Simulation summary

crystal & space group & system & theory & result & observed \\
\hline
PdSi2 & Cmce & - & r2SCAN meta-GGA & E$_{hull}$ 222 meV per atom; cohesive energy 4.60 eV/atom; total density of states (TDOS) at E$_{F}$ 0.33 per eV per atom; γ$_{bare}$ 2.31 mJ/(mol K²); density 5.83 g/cm³ & - \\
intermetallic CrCo$_{3}$ & I4/mmm & +1% biaxial strain in the (001) plane & PBEsol+DMFT & γ 28.596 mJ/(mol K²) & - \\
intermetallic Co$_{2}$Pt$_{4}$AuCu & P4mm & - & PBEsol+DMFT & γ 108.40 mJ/(mol K²) & - \\
Y2PtZn16 & R3m & - & r2SCAN meta-GGA & E$_{hull}$ 6 meV per atom; cohesive energy 2.32 eV/atom; total density of states (TDOS) at E$_{F}$ 0.32 per eV per atom; γ$_{bare}$ 14.4 mJ/(mol K²); density 8.01 g/cm³; formation enthalpy with spin-orbit coupling -0.344 eV/atom & - \\
La$_{2}$Ir$_{4}$GeSb$_{3}$ & P-4m2 & - & r2SCAN meta-GGA & E$_{hull}$ 27 meV per atom; cohesive energy 5.56 eV/atom; total density of states (TDOS) at E$_{F}$ 0.58 per eV per atom; γ$_{bare}$ 13.7 mJ/(mol K²); density 11.73 g/cm³; formation enthalpy with spin-orbit coupling -0.756 eV/atom & - \\
Cu$_{3}$Al:Zn (4 Zn_Cu per 18 Cu sites) & - & - & r2SCAN meta-GGA & relative formation volume ΔV$_{f}$/V$_{elements}$ -4.50 %; formation enthalpy ΔH$_{f}$ -0.1889 eV/atom; ΔE vs. competing phases 0.0134 eV/atom & - \\
Ba2CaMg & P4mm & - & r2SCAN meta-GGA & E$_{hull}$ 30 meV per atom; cohesive energy 1.99 eV/atom; total density of states (TDOS) at E$_{F}$ 0.73 per eV per atom; γ$_{bare}$ 6.84 mJ/(mol K²); density 2.89 g/cm³ & - \\
vanadium arsenide VAs$_{2}$ & C2/m & - & r2SCAN meta-GGA & E$_{hull}$ 7 meV per atom; cohesive energy 3.90 eV/atom; total density of states (TDOS) at E$_{F}$ 0.13 per eV per atom; γ$_{bare}$ 0.90 mJ/(mol K²); density 6.95 g/cm³ & - \\
TcGa2Sn & P21/c & - & r2SCAN+rVV10, harmonic & first phonon band gap edge ratio from r2SCAN (upper/lower, 1 when there is no gap) 1; zero-point energy (r2SCAN) 30.4 meV per atom; phonon entropy at 298 K calculated with r2SCAN 138.4 J/(mol K) & - \\
intermetallic Nb$_{2}$Rh$_{2}$In & P4/mbm & - & r2SCAN meta-GGA & E$_{hull}$ 46 meV per atom; cohesive energy 5.63 eV/atom; total density of states (TDOS) at E$_{F}$ 0.55 per eV per atom; γ$_{bare}$ 6.50 mJ/(mol K²); density 9.82 g/cm³ & - \\
intermetallic MnCu$_{4}$In & P6$_{3}$mc & - & r2SCAN meta-GGA & E$_{hull}$ 0.0 meV per atom; cohesive energy 3.60 eV/atom; total density of states (TDOS) at E$_{F}$ 0.27 per eV per atom; γ$_{bare}$ 3.78 mJ/(mol K²); density 8.55 g/cm³ & - \\
scandium silicide Sc$_{2}$Si$_{3}$ & Fdd2 & - & r2SCAN meta-GGA & constant-volume heat capacity at 50 K 12.5 J/(mol K); constant-volume heat capacity at 100 K 52.5 J/(mol K); constant-volume heat capacity at 200 K 96.0 J/(mol K); constant-volume heat capacity at 298 K 110.5 J/(mol K); constant-volume heat capacity at 600 K 121.0 J/(mol K); constant-volume heat capacity at 1000 K 123.5 J/(mol K) & - \\
intermetallic Sc$_{6}$PtGa$_{2}$ & Immm & - & r2SCAN meta-GGA & E$_{hull}$ 54 meV per atom; cohesive energy 4.60 eV/atom; total density of states (TDOS) at E$_{F}$ 0.59 per eV per atom; γ$_{bare}$ 12.51 mJ/(mol K²); density 5.40 g/cm³; formation enthalpy with spin-orbit coupling -0.656 eV/atom & - \\
manganese iron zinc nitride Mn$_{2}$FeZnN & P4/mmm & - & r2SCAN meta-GGA & E$_{hull}$ 44 meV per atom; cohesive energy 3.76 eV/atom; total density of states (TDOS) at E$_{F}$ 0.21 per eV per atom; γ$_{bare}$ 2.45 mJ/(mol K²); density 6.88 g/cm³ & - \\
8H-SiC & P6$_{3}$mc & - & a learned potential, harmonic, at constant volume, without any electrons' part, on a structure that the potential relaxed and DFT didn't & harmonic vibrational heat capacity at T = 298 K using a machine-learning force field (MLFF) 26.2 J/(mol K) & SiC (phase not stated): heat capacity = 26.86 J/(mol K) (298 K) \\
intermetallic Zr$_{7}$Pt$_{10}$ & Cmce & - & PET-MAD, by thermodynamic integration & m.p. (universal ML force field) 1817 K; heat of fusion by a universal potential 320 kJ/mol; relative volume change upon melting from a universal machine-learning interatomic potential 4.2 % & - \\
cerium americium vanadium oxide Ce$_{3}$AmV$_{4}$O$_{16}$ & P-4m2 & - & r2SCAN+U & E$_{hull}$ 0.0 meV per atom; total density of states (TDOS) at E$_{F}$ 0.47 per eV per atom; γ$_{bare}$ 26.6 mJ/(mol K²); density 5.30 g/cm³; DOS at the Fermi level (SOC included) 0.44 per eV per atom & - \\
Hf6MoZn5 & Cmmm & - & r2SCAN meta-GGA & E$_{hull}$ 0.0 meV per atom; cohesive energy 4.51 eV/atom; total density of states (TDOS) at E$_{F}$ 0.63 per eV per atom; γ$_{bare}$ 17.8 mJ/(mol K²); density 11.58 g/cm³; formation enthalpy with spin-orbit coupling -0.245 eV/atom & - \\
intermetallic RhPtZnIn & F-43m & - & r2SCAN meta-GGA & E$_{hull}$ 66 meV per atom; cohesive energy 4.26 eV/atom; total density of states (TDOS) at E$_{F}$ 0.57 per eV per atom; γ$_{bare}$ 5.36 mJ/(mol K²); density 12.88 g/cm³; formation enthalpy with spin-orbit coupling -0.491 eV/atom & - \\
indium gallium aluminum arsenide In$_{3}$GaAl$_{2}$As$_{6}$ & Pmm2 & - & PET-OMAD-S (machine-learned potential) & lowest zone-center optical phonon frequency (negative if imaginary) 41.71 1/cm; coefficient of linear expansion at 300 K averaged over the three principal axes 3.550 10⁻⁶/K; Grüneisen γ(300 K) 0.417; isobaric heat capacity C$_{p}$ at T = 300 K 279.2 J/(mol K); entropy S at T = 298.15 K 426.2 J/(mol K) & - \\
intermetallic Ta$_{6}$Fe$_{5}$Co & Immm & - & r2SCAN meta-GGA & E$_{hull}$ 43 meV per atom; cohesive energy 6.39 eV/atom; total density of states (TDOS) at E$_{F}$ 0.62 per eV per atom; γ$_{bare}$ 17.5 mJ/(mol K²); density 13.72 g/cm³; formation enthalpy with spin-orbit coupling -0.085 eV/atom & - \\
Ir4PtGa5 & P4/mmm & - & r2SCAN meta-GGA & E$_{hull}$ 43 meV per atom; cohesive energy 5.29 eV/atom; total density of states (TDOS) at E$_{F}$ 0.22 per eV per atom; γ$_{bare}$ 5.2 mJ/(mol K²); density 15.48 g/cm³; formation enthalpy with spin-orbit coupling -0.421 eV/atom & - \\
yttrium zirconium nitride YZr$_{4}$N$_{6}$ & Cmcm & - & r2SCAN, quasi-harmonic to first order, at constant pressure, with the electrons' part, if any & heat capacity at constant pressure at 300 K (r2SCAN) 216 J/(mol K) & - \\
scandium zirconium nickel telluride Sc$_{3}$Zr$_{3}$NiTe$_{2}$ & P-62m & - & r2SCAN meta-GGA & E$_{hull}$ 52 meV per atom; cohesive energy 4.93 eV/atom; total density of states (TDOS) at E$_{F}$ 0.71 per eV per atom; γ$_{bare}$ 15.12 mJ/(mol K²); density 6.32 g/cm³; formation enthalpy with spin-orbit coupling -0.660 eV/atom & - \\
intermetallic MnSn$_{2}$ & I4/mcm & - & r2SCAN meta-GGA & E$_{hull}$ 49 meV per atom; cohesive energy 3.23 eV/atom; total density of states (TDOS) at E$_{F}$ 0.36 per eV per atom; γ$_{bare}$ 2.55 mJ/(mol K²); density 7.68 g/cm³; formation enthalpy with spin-orbit coupling 0.019 eV/atom & formation enthalpy = -27.4 kJ/mol (tetragonal, 298 K) \\
SiB$_{2}$O$_{5}$ & Pbam & - & r2SCAN, harmonic, at constant volume & r²SCAN-calculated harmonic lattice heat capacity C$_{v}$ at 298 K 100.0 J/(mol K) & - \\
intermetallic Sr$_{5}$InGa$_{4}$ & P4/mmm & - & r2SCAN meta-GGA & E$_{hull}$ 92 meV per atom; cohesive energy 2.69 eV/atom; total density of states (TDOS) at E$_{F}$ 0.22 per eV per atom; γ$_{bare}$ 5.3 mJ/(mol K²); density 4.56 g/cm³ & - \\
V6CuAl5 & Immm & - & r2SCAN meta-GGA & E$_{hull}$ 0.0 meV per atom; cohesive energy 4.48 eV/atom; total density of states (TDOS) at E$_{F}$ 0.27 per eV per atom; γ$_{bare}$ 7.6 mJ/(mol K²); density 4.88 g/cm³ & - \\
intermetallic FeCo$_{2}$In$_{3}$Ga & C2/m & - & PBEsol+DMFT & γ 30.870 mJ/(mol K²) & - \\
intermetallic Co$_{3}$Ni$_{2}$ & R-3m & - & r2SCAN meta-GGA & E$_{hull}$ 37 meV per atom; cohesive energy 4.68 eV/atom; total density of states (TDOS) at E$_{F}$ 0.79 per eV per atom; γ$_{bare}$ 9.35 mJ/(mol K²); density 9.20 g/cm³ & - \\
CuMgSnS4 & Imma & - & r2SCAN meta-GGA & E$_{hull}$ 95 meV per atom; cohesive energy 3.65 eV/atom; total density of states (TDOS) at E$_{F}$ 0.61 per eV per atom; γ$_{bare}$ 10.15 mJ/(mol K²); density 4.00 g/cm³; formation enthalpy with spin-orbit coupling -0.691 eV/atom & - \\
LaCu3O4 & Pm-3n & - & r2SCAN meta-GGA & S$_{vib}$(50 K) 12.8 J/(mol K); S$_{vib}$(100 K) 52.0 J/(mol K); S$_{vib}$(200 K) 133.6 J/(mol K); S$_{vib}$(298 K) 197.6 J/(mol K); S$_{vib}$(600 K) 325.6 J/(mol K); S$_{vib}$(1000 K) 425.6 J/(mol K) & - \\